DFT results

SnIrHf (No. 216) | r2SCAN | cell volume V 253.9 Å³ | number of atoms in the cell 12
Ir7Y2 (No. 166) | r2SCAN | unit cell volume (hexagonal axes) 940.7 Å³ | number of atoms in the cell 54 | volume per atom 17.42 Å³
Ba2Sb3AsP2 (No. 1) | PET-OMat-S (machine-learned potential) | unit cell volume (8 atoms) 254.1 Å³
MoMg2Se3 (No. 2) | r²SCAN+rVV10 | volume of the conventional unit cell 752.8 Å³ | number of atoms in the cell 36 | volume per atom 20.91 Å³
LiCuCdGeS4 (I-4) | HSE06+D3 | unit cell volume 314.7 Å³ | number of atoms in the cell 16 | volume per atom 19.67 Å³
Li2C6H4O8S2·2H2O (No. 2) | r²SCAN+rVV10 | volume of the unit cell 268.5 Å³ | number of atoms in the cell 28
Ge4TeS3Se4 (No. 1) | rev-vdW-DF2 | cell volume 324.9 Å³ | number of formula units Z 1 | volume per atom 27.07 Å³
MgGeAl2In2Te8 (No. 8) | MACE-MPA-0 (machine-learned potential) | unit cell volume 877.3 Å³ | number of atoms in the cell 28
BaLi2SiSTe3 (No. 8) | PBEsol | unit cell volume 451.4 Å³ | number of formula units Z 2
AgCu2Ir2 (No. 12) | HSE06 | cell volume V 139.7 Å³ | number of formula units Z 2
Bi2Rb (No. 227) | r2SCAN | unit cell volume 893.0 Å³ | number of atoms in the cell 24
BGe2P (I-42d) | r2SCAN | unit-cell volume (Z = 4) 268.1 Å³
GaCdPtLi (No. 216) | TPSS | cell volume 253.6 Å³ | number of atoms in the cell 16
NaSb3O9 (No. 191) | PET-OMat-S (machine-learned potential) | conventional cell volume 192.4 Å³ | number of atoms in the cell 13 | volume per atom 14.80 Å³
Li2Ba2CS (No. 187) | r2SCAN | unit-cell volume (Z = 1) 131.6 Å³
TiHfO4 (No. 18) | PBEsol | unit cell volume (12 atoms) 133.2 Å³